Computed values

formula	symmetry	method	remark	energy of mixing from AgScInAl and AgScCdAl in the Pmmm structure [meV/atom]
Ag2Sc2CdInAl2	Cmmm	r²SCAN-L	doubtful: it includes the strain energy of another functional's geometry	2.454